Computed values

[r2SCAN + spin-orbit coupling] In2Se5 (space group Cc, #9), electrons: thermopower at 600 K for a doping level of 1e+18 cm⁻³ = -473 μV K⁻¹, thermopower at 600 K for a doping level of 1e+19 cm⁻³ = -280 μV K⁻¹, thermopower at 600 K for a doping level of 1e+20 cm⁻³ = -127 μV K⁻¹, thermopower at 600 K for a doping level of 1e+21 cm⁻³ = -69 μV K⁻¹
[r2SCAN with hybrid band edges] 4H-SiC channel with an a-Si0.8Al0.2O1.9 dielectric (remark: a learned potential made the glass): valence-edge offset (barrier for holes) = 3.29 eV
[HSE06+D3(BJ)] C14H12F12I2N2 (space group P-1, #2): theoretical bandgap energy = 5.32 eV
[r2SCAN+U] scheelite SrWO4: G = 36 GPa, tensile modulus = 92 GPa
[r2SCAN+rVV10] a-Si-C (25 at.% C, balance Si, ρ = 2.384 g/cm³) (remark: a learned potential made the glass): Cahill-Pohl minimum thermal conductivity at 300 K = 1.2 W/mK, high-temperature minimum thermal conductivity (Cahill model) = 1.5 W/mK, longitudinal sound velocity = 8.06 km s⁻¹, S-wave velocity = 4.98 km s⁻¹
[DFT-r2SCAN] Sc5Co (space group C2/m): magnetization = 0.079 T, spin polarisation at the Fermi level = 34 %
[DFT-HSE06] 3C-SiC, aluminum-aluminum pair (Al_Si–Al_Si) (remark: Al_Si(0) may not be converged): pairing energy ((Al_Si-Al_Si)^× from Al_Si^× + Al_Si^×, positive if bound) = 0.01 eV, pairing energy ((Al_Si-Al_Si)′ from Al_Si′ + Al_Si^×, positive if bound) = 0.16 eV
[r2SCAN+rVV10 with HSE06 band edges] ordered CdTe0.25Se0.75 (space group Pmm2, #25), fluorine-on-selenium substitution, 1d site at (0.5, 0.5, 0.28): charge-state transition level (0/+) referenced to the VBM = 1.27 eV, donor ionization energy (0/+) = 0.01 eV
[r2SCAN + spin-orbit coupling] Co2Ni6Ir (space group C2/m, #12): Co orbital magnetic moment (spin quantization axis along b) = 0.078 Bohr magnetons
[DFT-HSE06] Na2ZnPbSeS3 (space group Cm, #8): theoretical E_g (direct) = 1.278 eV
[DFT-r2SCAN] Li2AcAlO4 (space group I-42m, #121): V/N = 11.9 Å3/atom
[DFT-r2SCAN] TiCo4Ge6 (space group I-42m): average atomic basin volume of titanium from Bader analysis = 11.2 Å³, average atomic basin volume of cobalt from Bader analysis = 12.3 Å³, average atomic basin volume of germanium from Bader analysis = 16.2 Å³
[PET-MAD-S 1.6 (machine-learned potential)] Rb2Cd2H4ClF (space group I4/mmm): bulk modulus K = 40 GPa
[DFT-PBEsol] Co6GaAl5 (space group Cmmm, #65), +1% (001) biaxial strain, out-of-plane dimension fixed: density of states within about 0.4 eV of the Fermi energy = 0.535 states/eV per atom, energy difference ΔE with respect to the unstrained lattice = 3.135 meV/atom, mean in-plane stress σ_∥ (positive = tensile) = 4.230 GPa
[DFT-r2SCAN] TbPtSb (space group F-43m): theoretical bandgap energy = 0.41 eV
[DFT-PBEsol] ZrCo4Cu (space group F-43m, #216), noncollinear tetrahedral spin configuration (remark: doubtful): density of states within about 0.2 eV of the Fermi energy = 1.815 states/eV per atom
[DFT-r2SCAN] SrPd2P2 (space group I4/mmm, #139): TCR at 300 K = 0.36 % per K, electrical resistivity at 77 K = 4.5 μΩ cm, 8 nm wire resistivity at 300 K along the best of three axes = 23 μΩ cm, electronic mean free path λ at T = 300 K weighted by contribution to the current = 6.5 nm, Drude relaxation time at 300 K = 8.4 fs, κ_e (Wiedemann–Franz, 300 K) = 31 W/mK
[DFT-PBEsol] LiAgAl2S4 (space group I-42m, #121): average ε_∞ = 5.221, zero-frequency electronic refractive index (directional average) = 2.285, linear birefringence (e-ray index minus o-ray index) = 0.043
[r2SCAN+rVV10 and r2SCAN] ZnIn2Te2Se2 (space group P1, #1): largest longitudinal piezoelectric stress constant = 0.23 C/m2, longitudinal piezoelectric d constant maximised over direction = 4.8 pC/N, highest shear-mode piezoelectric charge coefficient = 8.7 pC/N, unsigned hydrostatic piezo coefficient d_h = 0.2 pC/N, longitudinal piezoelectric g constant maximised over direction = 48.5 mV m/N, max. coupling kt² = 0.8 %
[DFT-r2SCAN] La5Si3 (space group P63/mcm, #193): La-5d N(E_F) per eV per La atom = 0.87, La-4f N(E_F) per eV per La atom = 0.068, Si-3p N(E_F) per eV per Si atom = 0.13
[r2SCAN+rVV10] MnSbSe2Br (space group Pnma, #62), calculated at 300 K: cutoff frequency for 50% of the phonon heat transport in 100 nm grains = 37 cm^-1, cutoff frequency for 90% of the phonon heat transport in 100 nm grains = 115 cm^-1
[DFT-r2SCAN] ScAg4Sn (space group F-43m, #216): density = 8.403 g cm⁻³, ⟨d_NN⟩ = 2.901 Å, lattice parameter a = 7.777 Å, mean distance d_avg of the 6 nearest atoms from the Ag site = 2.750 Å
[DFT-r2SCAN] LaAu3Ga4 (space group P4/mmm, #123): formation energy from the elements = -0.54 eV per atom
[DFT-r2SCAN] Sr3CaIrO6 (space group R-3c), (10-11) surface, ending in O over SrCa and, on the other side, ending in Sr over O: average surface energy = 1.25 J m⁻², azimuthally averaged mean surface stress (tensile > 0) = 0.3 N/m
[DFT (LDA)] ScAgGa (space group P-6m2, #187), +1.5% axial strain along [1-100] at fixed cross-section (remark: without LO-TO splitting): top zone-centre optical mode = 216 cm^-1
[r2SCAN+rVV10] sanguite (KCuCl3) (space group P21/c): ΔE_hull = 22 meV/atom, cohesive energy per atom = 3.20 eV per atom, density = 2.85 g cm⁻³; vs experiment: density = 2.86 g/cm³ (monoclinic)
[DFT-r2SCAN] Sr2CaAu2 (space group P4/mbm, #127): real part of the relative permittivity at 633 nm = -11, dielectric loss factor ε″ at 633 nm wavelength = 10
[r2SCAN+U] Fr2NpBr6 (space group Fm-3m, #225): ΔE_hull = 0.0 meV/atom, density = 5.35 g cm⁻³
[DFT-r2SCAN] BaPt3Ge2 (space group C2/m, #12): mean atoms-in-molecules (AIM) charge on Ba = 1.28 e, mean atoms-in-molecules (AIM) charge on Pt = -0.67 e, mean atoms-in-molecules (AIM) charge on Ge = 0.37 e
[revPBE+D3] GdRh2Si2 (space group I4/mmm, #139) (remark: in its own antiferromagnetic order): net spin moment = 0.00 μB/atom
[DFT-r2SCAN] Ca6IrZn (space group Amm2, #38): Ca-3d N(E_F) per eV per Ca atom = 0.49, Ir-5d N(E_F) per eV per Ir atom = 0.19, Zn-3d N(E_F) per eV per Zn atom = 0.006
[r2SCAN+rVV10] Rb3Pb2NpTe6 (space group C2/m), 237Np Mössbauer spectrum: chemical isomer shift of neptunium with respect to NpAl2 = 1 mm/s